DFT results

KMn2PS (I4mm, #107) was studied in PBE, unrelaxed, where its mean altermagnetic splitting in PBE equals 0.305 eV, its largest altermagnetic splitting in PBE equals 0.84 eV and its largest site moment in PBE equals 3.38 μB.